DFT results

ZnTi(BO3)2 [P21/c, no. 14], aluminum-on-zinc substitution (Al_{Zn}) by r²SCAN with HSE06 band edges (remark: further charges may be stable) → zero-phonon energy for hole capture at a centre of charge 0 3.37 eV, lattice reorganization energy λ (h⁺ capture, initial q = 0) 0.82 eV, mean phonon energy E_ph for capture of a hole by the 0 charge state 102 meV, lower bound on the Huang–Rhys factor S for hole capture in charge state 0 8.0, classical hole capture barrier (q = 0) 2.00 eV, peak photon energy emitted if hole capture by the 0 charge state is radiative 2.56 eV